Calculated properties

* melt-quenched amorphous Si–Sr–O (29.8 at.% Si, 5.3 at.% Sr and 64.9 at.% O): r2SCAN+rVV10 (remark: a learned potential made the glass; this method failed its lab check; its conductivities tend to be low) Allen–Feldman thermal conductivity κAF at 300 K 0.793 W/(m·K), α(300 K) 0.452 mm²/s
* InGaO3 (space group #148): r2SCAN with HSE06 band edges p-type doping limit above the VBM 1.38 eV, n-type doping limit below the CBM -1.16 eV